[r2SCAN+rVV10 with independent particles and HSE06's gap, at 589 nm] NaGe2N3 in Cmc21, no. 36: birefringence at 589 nm, if that lies below the direct gap = 0.055, refractive index at 589 nm, if that lies below the direct gap = 2.14
[r2SCAN+rVV10 with independent particles and HSE06's gap, at 589 nm] La4Ge3S12 in R3c, no. 161: birefringence at 589 nm, if that lies below the direct gap = 0.004, refractive index at 589 nm, if that lies below the direct gap = 2.67